crystal, space group, method, result
Hf4Ni3, P6/mmm, MACE-MPA-0 (machine-learned potential), volume of the unit cell (7 atoms) 117.3 Å³; volume per atom 16.76 Å³
Mg2GaCr3S8, R-3m, r²SCAN+rVV10, volume of the unit cell (hexagonal axes) 790.4 Å³; number of formula units Z 3
GaLi2RhSc4, "R-3m, No. 166", MACE-MPA-0 (machine-learned potential), "volume of the unit cell (hexagonal axes, 24 atoms) 442.9 Å³; volume per atom 18.45 Å³"
YAlF6, Fm-3m, PET-MAD-S 1.6+D3(BJ) (machine-learned potential), volume of the unit cell (32 atoms) 503.1 Å³
HfZrO, P21/c, r²SCAN, volume of the unit cell (Z = 4) 186.8 Å³
HfRu2MoO8, P2/m, SevenNet-l3i5 (machine-learned potential), volume of the unit cell 140.1 Å³; number of atoms in the cell 12
Sc6TeSSe, "Cm, No. 8", PET-MAD-S 1.6 (machine-learned potential), volume of the unit cell 382.8 Å³; number of atoms in the cell 18
Mg2SnSiAs4, I-4, r²SCAN+rVV10, volume of the unit cell (16 atoms) 403.7 Å³; volume per atom 25.23 Å³
Li3TbY2S6, C2/m, r²SCAN, volume of the unit cell (Z = 2) 491.8 Å³
BiAlCa2O6, "Fm-3m, No. 225", SOGGA, volume of the unit cell 479.5 Å³; number of formula units Z 4
Al4NiPtRu2, "Pmm2, No. 25", r²SCAN, volume of the unit cell (Z = 1) 105.1 Å³; volume per atom 13.14 Å³
NiRu7W2, "P3m1, No. 156", HSE06, volume of the unit cell (10 atoms) 135.4 Å³; volume per atom 13.54 Å³